DFT results

CTAS (Ca₃Al₃Si₂TaO₁₄) was studied in MACE-MPA-0 (machine-learned potential), where its cell volume equals 283.8 Å³, its number of atoms in the cell equals 23 and its volume per atom equals 12.34 Å³.

Within DFT-r2SCAN, rock salt SnP is found to have a cell volume (Z = 4) of 170.7 Å³ and a volume per atom of 21.34 Å³.

Sr₂PtCo₃ [R3̄m, No. 166] was studied in DFT-r2SCAN, where its cell volume (hexagonal axes) equals 330.2 Å³, its number of atoms in the cell equals 18 and its volume per atom equals 18.34 Å³.

Within HISS, Sc₂LiGa₂ [P4/mbm, No. 127] is found to have a cell volume of 192.8 Å³ and a number of atoms in the cell of 10.